First-principles data

Task: estimate the Boltzmann equation in r2SCAN, with Sn's mass set to 72.6 result for ilmenite-type ZnSnO3 (temperature: 300, mass of: Sn, mass: 72.6).
Answer: share of κ_lat due to interband phonon tunnelling at 300 K (r2SCAN, Boltzmann equation, mass substitution on one element) 5.00 %, relative weight of four-phonon processes in the scattering of heat-conducting phonons at 300 K after changing the mass of one atomic species (r2SCAN Boltzmann transport) 14.0 %, mean free path above which phonons carry half of the heat at 300 K (Boltzmann transport equation, r²SCAN, altered mass for one element) 40.6 nm, lattice thermal conductivity along the a axis at 300 K from the Boltzmann transport equation in r2SCAN with the atomic mass of one element changed 7.85 W m⁻¹ K⁻¹, κ_L along b at 300 K (r2SCAN, phonon BTE, modified mass for one element) 7.85 W m⁻¹ K⁻¹ and r²SCAN Boltzmann transport lattice thermal conductivity κ_lat along c at 300 K with an artificial mass for one element 5.61 W m⁻¹ K⁻¹

Task: estimate the Boltzmann equation in r2SCAN, with Zn's mass set to 24.3 result for ZnBe3Se4 (P-43m) (temperature: 300, mass of: Zn, mass: 24.3).
Answer: share of κ_lat due to interband phonon tunnelling at 300 K (r2SCAN, Boltzmann equation, mass substitution on one element) 0.91 %, relative weight of four-phonon processes in the scattering of heat-conducting phonons at 300 K after changing the mass of one atomic species (r2SCAN Boltzmann transport) 7.2 %, mean free path above which phonons carry half of the heat at 300 K (Boltzmann transport equation, r²SCAN, altered mass for one element) 144.2 nm, lattice thermal conductivity along the a axis at 300 K from the Boltzmann transport equation in r2SCAN with the atomic mass of one element changed 46.23 W m⁻¹ K⁻¹, κ_L along b at 300 K (r2SCAN, phonon BTE, modified mass for one element) 46.23 W m⁻¹ K⁻¹ and r²SCAN Boltzmann transport lattice thermal conductivity κ_lat along c at 300 K with an artificial mass for one element 46.23 W m⁻¹ K⁻¹

Q: What does Boltzmann equation in r2SCAN+rVV10, with Mg's mass set to 184 give for MgPo (F-43m) (temperature: 300, mass of: Mg, mass: 184.0)?
A: The share of κ_lat due to interband phonon tunnelling at 300 K (r2SCAN, Boltzmann equation, mass substitution on one element) is 1.39 %, the relative weight of four-phonon processes in the scattering of heat-conducting phonons at 300 K after changing the mass of one atomic species (r2SCAN Boltzmann transport) is 26.9 %, the mean free path above which phonons carry half of the heat at 300 K (Boltzmann transport equation, r²SCAN, altered mass for one element) is 136.5 nm, the lattice thermal conductivity along the a axis at 300 K from the Boltzmann transport equation in r2SCAN with the atomic mass of one element changed is 4.77 W m⁻¹ K⁻¹, the κ_L along b at 300 K (r2SCAN, phonon BTE, modified mass for one element) is 4.77 W m⁻¹ K⁻¹ and the r²SCAN Boltzmann transport lattice thermal conductivity κ_lat along c at 300 K with an artificial mass for one element is 4.77 W m⁻¹ K⁻¹.

Q: What does Boltzmann equation in r2SCAN+rVV10, with Cs's mass set to 10 give for Cs2Ag2Cu2TaVTe8 (P2) (temperature: 300, mass of: Cs, mass: 10.0)?
A: The share of κ_lat due to interband phonon tunnelling at 300 K (r2SCAN, Boltzmann equation, mass substitution on one element) is 4.95 %, the relative weight of four-phonon processes in the scattering of heat-conducting phonons at 300 K after changing the mass of one atomic species (r2SCAN Boltzmann transport) is 16.0 %, the mean free path above which phonons carry half of the heat at 300 K (Boltzmann transport equation, r²SCAN, altered mass for one element) is 25.8 nm, the lattice thermal conductivity along the a axis at 300 K from the Boltzmann transport equation in r2SCAN with the atomic mass of one element changed is 1.69 W m⁻¹ K⁻¹, the κ_L along b at 300 K (r2SCAN, phonon BTE, modified mass for one element) is 1.46 W m⁻¹ K⁻¹ and the r²SCAN Boltzmann transport lattice thermal conductivity κ_lat along c at 300 K with an artificial mass for one element is 0.41 W m⁻¹ K⁻¹.